We ran PET-OMat-S (machine-learned potential) on Nb₅Se₄ (I4/m) and found that its unit cell volume is 346.0 Å³ and its number of atoms in the cell is 18. When In₂AuSn (P3̄m1) is calculated with PBE, the unit-cell volume (Z = 1) is 106.7 Å³.